| Compound | Space group | Case | Method | Long-wavelength refractive index (IPA) | Zero-frequency birefringence at the independent-particle level |
|---|---|---|---|---|---|
| Cu3Mo2O9 | Pnma | gap: HSE06, wavelength: 248, thickness: 500 | r2SCAN+U with independent particles and HSE06's gap, at long wavelengths | 2.03 | 0.039 |